Simulation summary

## Ga6PdCa2 (P-3m1, #164)
r2SCAN results
colour CIELAB (L*): 85
colour CIELAB (a*): 0.00
colour CIELAB (b*): 7
colour CIELAB (C*): 7

## Ru2W3V4 (P-3m1, #164)
r2SCAN results
colour CIELAB (L*): 83
colour CIELAB (a*): -2
colour CIELAB (b*): 0.00
colour CIELAB (C*): 2

## Ba4Rh2AgZn (P-6m2)
r²SCAN+rVV10 results
colour CIELAB (L*): 74
colour CIELAB (a*): -3
colour CIELAB (b*): -2
colour CIELAB (C*): 3

## antiperovskite Nd3SnN (Pm-3m)
r²SCAN+rVV10 results
colour CIELAB (L*): 72
colour CIELAB (a*): 3
colour CIELAB (b*): -1
colour CIELAB (C*): 3

## Ga4NiSr (Cmcm, #63)
r2SCAN results
colour CIELAB (L*): 86
colour CIELAB (a*): 1
colour CIELAB (b*): 4
colour CIELAB (C*): 4

## Sc5HfRu6 (Immm)
r2SCAN results
colour CIELAB (L*): 71
colour CIELAB (a*): -8
colour CIELAB (b*): 1
colour CIELAB (C*): 8

## Ir5MoTa4 (P4/mmm, #123)
r2SCAN results
colour CIELAB (L*): 77
colour CIELAB (a*): -2
colour CIELAB (b*): -5
colour CIELAB (C*): 6

## GaZr2ScC (P4/mmm, #123)
r2SCAN results
colour CIELAB (L*): 78
colour CIELAB (a*): -2
colour CIELAB (b*): -5
colour CIELAB (C*): 5

## Sn3Pd12Hf (P4/mmm, #123)
r2SCAN results
colour CIELAB (L*): 84
colour CIELAB (a*): 0.00
colour CIELAB (b*): 3
colour CIELAB (C*): 3

## SrSbAs (P21/m, #11)
r²SCAN+rVV10 results
colour CIELAB (L*): 65
colour CIELAB (a*): 13
colour CIELAB (b*): 1
colour CIELAB (C*): 13

## CuAu8Ga2 (C2/m)
r2SCAN results
colour CIELAB (L*): 84
colour CIELAB (a*): 2
colour CIELAB (b*): 9
colour CIELAB (C*): 9

## ZnMgY (P63/mmc, #194)
r2SCAN results
colour CIELAB (L*): 76
colour CIELAB (a*): 1
colour CIELAB (b*): 0.00
colour CIELAB (C*): 1

## Zr2HfMgC (P4/mmm, #123)
r2SCAN results
colour CIELAB (L*): 74
colour CIELAB (a*): 0.00
colour CIELAB (b*): -3
colour CIELAB (C*): 3

## GaPtNiMg (I-4m2, #119)
r2SCAN results
colour CIELAB (L*): 78
colour CIELAB (a*): 5
colour CIELAB (b*): 2
colour CIELAB (C*): 5

## Sc3NSe (Cmcm, #63)
r2SCAN results
colour CIELAB (L*): 68
colour CIELAB (a*): 3
colour CIELAB (b*): 11
colour CIELAB (C*): 11

## GaZn2Ir4Zr (P4/mmm, #123)
r2SCAN results
colour CIELAB (L*): 75
colour CIELAB (a*): -3
colour CIELAB (b*): -5
colour CIELAB (C*): 6

## CaIr4In2Sn4 (I-42m)
r2SCAN results
colour CIELAB (L*): 74
colour CIELAB (a*): -1
colour CIELAB (b*): -4
colour CIELAB (C*): 4

## LaAu5In (I-4m2)
r2SCAN results
colour CIELAB (L*): 82
colour CIELAB (a*): 1
colour CIELAB (b*): 7
colour CIELAB (C*): 7

## PtSr3Ba (I4mm, #107)
r²SCAN+rVV10 results
colour CIELAB (L*): 79
colour CIELAB (a*): -1
colour CIELAB (b*): 12
colour CIELAB (C*): 12

## Cu3Pd12Ti (P4/mmm, #123)
r2SCAN results
colour CIELAB (L*): 84
colour CIELAB (a*): 2
colour CIELAB (b*): 4
colour CIELAB (C*): 5

## Zn8CaBa3 (P3m1, #156)
r2SCAN results
colour CIELAB (L*): 82
colour CIELAB (a*): -1
colour CIELAB (b*): 2
colour CIELAB (C*): 2

## Pt12CuSn3 (P4/mmm)
r2SCAN results
colour CIELAB (L*): 83
colour CIELAB (a*): -1
colour CIELAB (b*): 1
colour CIELAB (C*): 1

## SnIn2Ir3Y3 (Amm2, #38)
r2SCAN results
colour CIELAB (L*): 72
colour CIELAB (a*): 1
colour CIELAB (b*): -8
colour CIELAB (C*): 8

## La4Ge3 (I-43d)
r2SCAN results
colour CIELAB (L*): 73
colour CIELAB (a*): -2
colour CIELAB (b*): 1
colour CIELAB (C*): 3